Computed values

With DFT (PBEsol), we obtain for AsAuSr2 [Fm-3m, no. 225] a volume of the unit cell (16 atoms) of 423.0 Å³.
With DFT (PBEsol), we obtain for BiLiTe2 [R-3m, no. 166] a cell volume (hexagonal axes, Z = 3) of 340.8 Å³.
With rev-vdW-DF2, we obtain for MoTe4W [P-3m1, no. 164] a volume of the conventional unit cell of 304.9 Å³ and a number of formula units Z of 2.
Calculations on AlPtY [P-62m, no. 189] with DFT (PBEsol) yield a unit cell volume (Z = 3) of 173.0 Å³.